Calculated properties

In1 Li1 Mg1 O6 Te1 [No. 146] | HSE06 | ΔHf -1.75 eV/atom